Calculated properties

## InTi3N (Cmmm), (010)-oriented surface, outermost layer a half-occupied layer of In, subsurface 2 Ti
r²SCAN results
azimuthally averaged tensile surface stress: 2.7 N/m

## Ni2BaP2 (I4/mmm), (001)-oriented surface, outermost layer a half-occupied layer of Ba, subsurface P
r²SCAN results
azimuthally averaged tensile surface stress: 1.0 N/m